According to r²SCAN+rVV10, monoclinic As3 Cl2 Li1 O4 in Cc, No. 9 has a volume of the unit cell (Z = 4) of 640.4 Å³. At the GGA-PBEsol level, rhombohedral As4 Ga7 N3 in R3, No. 146 shows a cell volume V (hexagonal axes, Z = 3) of 709.7 Å³ and a volume per atom of 16.90 Å³. At the r²SCAN+U level, NiSi(BO3)2 in R-3 shows a conventional cell volume (hexagonal axes, Z = 3) of 242.4 Å³. At the r²SCAN+rVV10 level, hexagonal Bi2 Ca1 In2 in P6₃/mmc, No. 194 shows a conventional cell volume of 337.5 Å³, a number of formula units Z of 2 and a volume per atom of 33.75 Å³. According to HSE06+D3, AtCl3 in Cmc21 (remark: doubtful: it relaxed to a cell whose proportions differ from the given one's by over 8%) has a cell volume of 549.2 Å³, a number of formula units Z of 4 and a volume per atom of 34.32 Å³. At the rVV10 level, monoclinic Al4 Hf1 N4 Zr1 in P2/m, No. 10 shows a unit cell volume (10 atoms) of 118.7 Å³. According to PET-OMat-S (machine-learned potential), tetragonal Ca3 Ga1 Zn2 in P4/mmm, No. 123 has a unit cell volume of 149.9 Å³, a number of atoms in the cell of 6 and a volume per atom of 24.98 Å³. At the PET-OMat-S (machine-learned potential) level, K3BaSe2Cl in P4/mmm shows a unit-cell volume (Z = 1) of 282.0 Å³ and a volume per atom of 40.29 Å³. According to r²SCAN, orthorhombic Li1 Na1 O4 U1 in Pmc2₁, No. 26 has a volume of the unit cell (14 atoms) of 182.1 Å³ and a volume per atom of 13.01 Å³. According to PET-OMat-S (machine-learned potential), monoclinic Ni1 Pd2 Ru1 Si4 in Pm, No. 6 has a unit-cell volume of 111.4 Å³ and a number of formula units Z of 1. At the r²SCAN+rVV10 level, tetragonal Ru2 Y3 in I4/mmm, No. 139 shows a unit cell volume of 224.6 Å³ and a number of atoms in the cell of 10. According to LDA, Pt2CuZn in Cmmm has a cell volume (8 atoms) of 106.5 Å³.